When Ga2Al (C2/m) is calculated with r2SCAN, the C11 is 96.0 GPa, the C12 is 49.3 GPa, the C13 is 56.2 GPa, the C22 is 101 GPa, the C23 is 59.5 GPa and the C33 is 119 GPa. When InZn2Nb (#123) is calculated with r2SCAN, the C11 is 224 GPa, the C12 is 87.7 GPa, the C13 is 74.3 GPa, the C33 is 206 GPa, the C44 is 78.9 GPa and the C66 is 86.8 GPa. We ran r2SCAN on Ga2Cu3Ca (#191) and found that its C11 is 131 GPa, its C12 is 65.3 GPa, its C13 is 65.9 GPa, its C33 is 194 GPa and its C44 is 57.4 GPa. We ran r2SCAN on PdIr2Sc4 (#166) and found that its C11 is 193 GPa, its C12 is 94.7 GPa, its C13 is 99.6 GPa, its C33 is 178 GPa, its C44 is 61.2 GPa and its C14 is 15.7 GPa. When YCoF5 (C2/c) is calculated with r²SCAN+U, the C46 is -10.0 GPa. When SbS2 (#12) is calculated with r²SCAN+rVV10, the C44 is 15.4 GPa, the C55 is 15.4 GPa, the C66 is 33.9 GPa, the C15 is -5.4 GPa, the C25 is -0.1 GPa and the C35 is -5.3 GPa. When C7H16F3NO3S (#2) is calculated with r²SCAN+rVV10, the C11 is 17.2 GPa, the C12 is 5.0 GPa, the C13 is 7.1 GPa, the C22 is 21.3 GPa, the C23 is 2.0 GPa and the C33 is 24.8 GPa. When Sr2RhAuIn4 (Amm2) is calculated with r2SCAN, the C44 is 24.0 GPa, the C55 is 23.9 GPa and the C66 is 49.6 GPa. When BiSn4Ba3 (#140) is calculated with r2SCAN, the C11 is 67.1 GPa, the C12 is 16.6 GPa, the C13 is 10.2 GPa, the C33 is 60.7 GPa, the C44 is 8.2 GPa and the C66 is 25.3 GPa. We ran r²SCAN+U on V7O13 (#1) and found that its C24 is -0.3 GPa, its C25 is -10.9 GPa, its C26 is -16.9 GPa, its C34 is -6.0 GPa, its C35 is 0.3 GPa and its C36 is 2.8 GPa. When Ga2Mg2BaN4 (#8) is calculated with r2SCAN, the C46 is -2.5 GPa. We ran r²SCAN+rVV10 on Y6AsTe2Se3 (#12) and found that its C11 is 124 GPa, its C12 is 42.0 GPa, its C13 is 59.1 GPa, its C22 is 122 GPa, its C23 is 58.4 GPa and its C33 is 114 GPa.